Computed values

Cu2Sn2Cl7 (space group C2/m) by r2SCAN+rVV10 → energy above hull 76 meV/atom, cohesive energy 3.15 eV/atom, density 3.55 g/cm³, formation energy with spin-orbit coupling -0.927 eV/atom
K3AsS3 (space group P2_13) by r2SCAN+rVV10 → energy above hull 0.0 meV/atom, cohesive energy 3.28 eV/atom, density 2.39 g/cm³